Ca3Ga2O6 [I4/mmm]; DFT-HSE06; unit cell volume: 270.6 Å³; number of formula units Z: 2; volume per atom: 12.30 Å³
Mg8Cd7SnTe4Se12 [P1]; HSEsol; volume of the conventional unit cell (Z = 1): 915.5 Å³
Pb₂SeS [P4/mmm]; DFT-PBE; unit cell volume: 114.2 Å³; number of formula units Z: 1; volume per atom: 28.56 Å³
HfZr5Ti4Si6 [Amm2]; PET-OMAD-S (machine-learned potential); cell volume: 544.6 Å³; number of formula units Z: 2; volume per atom: 17.02 Å³
ordered Mg₀.₅Zn₀.₅TlF₃ [Fm3̄m]; DFT-HSE06; cell volume V (40 atoms): 565.4 Å³; volume per atom: 14.13 Å³
Bi₃SbS₆ [Pc]; r2SCAN+rVV10; volume of the conventional unit cell: 573.6 Å³; number of formula units Z: 2
K₂BaBr₄ [I4̄2d]; HSEsol; unit cell volume (Z = 4): 920.9 Å³
GaTaO₄ [Pnc2]; DFT-r2SCAN; volume of the conventional unit cell (Z = 2): 127.6 Å³; volume per atom: 10.63 Å³
Pd₂ZrSn [Fm3̄m]; PET-OMat (a learned potential that was trained on PBE), at its own relaxed structure and not DFT's; cell volume V: 292.0 Å³; number of formula units Z: 4
Ba₂Ag₄Sn₃P [P4̄m2]; GAM; unit cell volume: 283.9 Å³; number of atoms in the cell: 10
HfWN₂ [P6̄m2]; PET-OMAD-S (machine-learned potential); unit cell volume (Z = 1): 42.41 Å³
ordered In₀.₅Ga₀.₅O [R3̄m]; DFT-r2SCAN; cell volume (hexagonal axes, 12 atoms): 151.6 Å³; volume per atom: 12.63 Å³
antiperovskite La3InO [Pm-3m]; DFT-PBEsol; unit-cell volume (Z = 1): 125.7 Å³; volume per atom: 25.15 Å³
DyAgTe₂ [P4̄2₁m]; DFT-r2SCAN; cell volume (8 atoms): 241.7 Å³
LaAg3Si2 [Cmmm]; DFT-PBEsol; volume of the conventional unit cell: 225.6 Å³; number of atoms in the cell: 12
PrFe₄Ni₅Sn₂ [P4/mbm]; DFT-PBE; conventional cell volume: 343.9 Å³; number of atoms in the cell: 24
CuAl35As36 [P-3m1]; DFT-r2SCAN; volume of the unit cell (72 atoms): 1299 Å³
CaAl₂TaS₆ [P2/m]; r2SCAN+rVV10; unit-cell volume: 417.6 Å³; number of atoms in the cell: 20
SrHgPBr [Pmm2]; revPBE+D3(BJ); volume of the unit cell (4 atoms): 113.8 Å³; volume per atom: 28.46 Å³
La3YB4S12 [Pm]; DFT-r2SCAN; unit cell volume: 471.3 Å³; number of atoms in the cell: 20; volume per atom: 23.57 Å³
CH₃NH₃TlGe₂Cl₆ [P1]; r2SCAN+rVV10; unit-cell volume (Z = 1): 324.2 Å³; volume per atom: 19.07 Å³
Co₂PCl [R3m]; rev-vdW-DF2; unit cell volume (hexagonal axes): 198.5 Å³; number of formula units Z: 3; volume per atom: 16.55 Å³
Ca₂Ir₂Al₃ [C2/m]; DFT-r2SCAN; cell volume V: 278.7 Å³; number of atoms in the cell: 14; volume per atom: 19.91 Å³
Sc₂RuSn [Fm3̄m]; DFT-r2SCAN; unit-cell volume (16 atoms): 306.4 Å³
hcp Dy; DFT-PBEsol; unit-cell volume (2 atoms): 60.04 Å³
Cr4P3 [Cmcm]; DFT-r2SCAN; volume of the unit cell: 762.7 Å³; number of atoms in the cell: 56
Sr₃RuSb₃ [P1]; DFT-r2SCAN; cell volume V: 1779 Å³; number of formula units Z: 8; volume per atom: 31.77 Å³
BaZr₄S₈ [R3̄m]; r2SCAN+rVV10; volume of the unit cell (hexagonal axes): 1039 Å³; number of atoms in the cell: 39
Mg2AuAg [Fm-3m]; DFT-r2SCAN; unit-cell volume: 282.2 Å³; number of atoms in the cell: 16
In₂Al₃P₃Sb₂ [R3m]; DFT-r2SCAN; unit cell volume (hexagonal axes): 779.3 Å³; number of formula units Z: 3; volume per atom: 25.98 Å³
Yb₆LuScO₂ [Fm3̄m]; DFT-HSE06; unit cell volume (40 atoms): 1036 Å³
CeHg₂I₈ [C2/m]; r2SCAN+rVV10; conventional cell volume (22 atoms): 917.2 Å³